{"compound": "low-temperature ludwigite Fe3O2(BO3)", "method": "r²SCAN+U", "electron effective mass along the b axis [m_0]": 23, "electron effective mass along the a axis [m_0]": 44}